mBEEF predicts that LuTaP2 (lutetium tantalum phosphide) [P63/mmc, hexagonal] has a unit cell volume (8 atoms) of 141.7 Å³.

HSE06 hybrid DFT predicts that Ti2Se (titanium selenide) [P63/mmc, hexagonal] has a volume of the conventional unit cell of 102.9 Å³ and a number of atoms in the cell of 6.

r2SCAN meta-GGA gives ScAu5 [F-43m] a unit-cell volume (24 atoms) of 450.7 Å³ and a volume per atom of 18.78 Å³.

PET-OMat-S+D3(BJ) (machine-learned potential) predicts that monoclinic InSe [C2/m] (remark: doubtful: it relaxed to a cell whose proportions differ from the given one's by over 8%) has a unit cell volume of 202.1 Å³, a number of atoms in the cell of 8 and a volume per atom of 25.26 Å³.

r2SCAN meta-GGA gives Li3Ir intermetallic [Fm-3m, cubic] a volume of the conventional unit cell (Z = 4) of 208.0 Å³ and a volume per atom of 13.00 Å³.

GGA-PBEsol gives magnesium orthostannate [Pbam, orthorhombic] a unit-cell volume of 156.2 Å³, a number of formula units Z of 2 and a volume per atom of 11.15 Å³.

r2SCAN meta-GGA predicts that LaRh6Ge4 (lanthanum rhodium germanide) [P-6m2, hexagonal] has a unit cell volume of 173.4 Å³ and a number of atoms in the cell of 11.

r2SCAN meta-GGA gives Ca12Te4O25 [P1, triclinic] a volume of the unit cell of 571.5 Å³, a number of formula units Z of 1 and a volume per atom of 13.94 Å³.

r2SCAN meta-GGA gives γ-Ca2SiO4 [Pnma] a volume of the conventional unit cell of 383.3 Å³ and a number of atoms in the cell of 28.

HSE06 hybrid DFT gives Ag2BiAsO6 [C2, monoclinic] a volume of the unit cell of 277.1 Å³ and a number of atoms in the cell of 20.

r2SCAN meta-GGA predicts that Mn2InGa [P4/mmm] (remark: doubtful) has a unit-cell volume of 65.52 Å³, a number of atoms in the cell of 4 and a volume per atom of 16.38 Å³.

r2SCAN meta-GGA predicts that Au2CuZn4 intermetallic [R-3m, rhombohedral] has a volume of the conventional unit cell (hexagonal axes, Z = 3) of 331.0 Å³.